First-principles data

1. orthorhombic InY<sub>2</sub>Cl<sub>7</sub> (space group Pnma): r2SCAN+rVV10 (remark: has imaginary modes) most imaginary phonon frequency -18 cm-1, highest phonon frequency 301 cm-1
2. orthorhombic ZnCuF<sub>4</sub> (space group Cmmm): DFT-r2SCAN (remark: has imaginary modes) most imaginary phonon frequency -154 cm-1, highest phonon frequency 573 cm-1, highest longitudinal phonon frequency at gamma 564 cm-1